crystal; symmetry; functional; result
Cs₂TaOF₅; I4mm; r2SCAN+rVV10; unit cell volume (18 atoms) 372.4 Å³
HfSn₃O₈; Pmm2; CHGNet 0.3.0 (machine-learned potential); unit cell volume (Z = 1) 141.0 Å³
CsRbBr8; Pc; PET-OMat-S (machine-learned potential); "unit cell volume 829.1 Å³; number of formula units Z 2; volume per atom 41.45 Å³"
Ti₅Sn₂N₃; R3̄m; r2SCAN+rVV10; "unit cell volume (hexagonal axes) 395.7 Å³; number of atoms in the cell 30; volume per atom 13.19 Å³"
Ta₂TiNb₃C₆; P3m1; PET-MAD-S 1.6 (machine-learned potential); unit cell volume (Z = 1) 167.0 Å³
TlAgTeO₃; Iba2; r2SCAN+rVV10; "unit cell volume (Z = 8) 833.3 Å³; volume per atom 17.36 Å³"
Mg₃TaN₃; Cmcm; MACE-MPA-0 (machine-learned potential); "unit cell volume 366.5 Å³; number of atoms in the cell 28"
MgPb3O4; P-43m; GAM; unit cell volume (8 atoms) 161.3 Å³
Pd₅SnAs₂; Immm; HSE06; "unit cell volume 268.9 Å³; number of atoms in the cell 16; volume per atom 16.80 Å³"
C₆H₅ClN₂O₂; Pc; rVV10; "unit cell volume 679.7 Å³; number of atoms in the cell 64; volume per atom 10.62 Å³"
Y4CoIn; F-43m; r²SCAN; unit cell volume (Z = 16) 2501 Å³
KNa2YCl6; R-3; HSE06; unit cell volume (hexagonal axes, 30 atoms) 896.2 Å³
Ca₄InSnGe₄; P4/m; SevenNet-l3i5 (machine-learned potential); "unit cell volume 246.4 Å³; number of formula units Z 1"
In₂SnS₄; Pnma; r²SCAN; "unit cell volume (28 atoms) 651.8 Å³; volume per atom 23.28 Å³"
Ca₂PdIrIn; Pmmm; PET-OMat-S (machine-learned potential); unit cell volume (Z = 2) 230.3 Å³
Sr₂ZnSn₂OS₆; P4̄2₁m; BEEF-vdW; unit cell volume (Z = 2) 624.0 Å³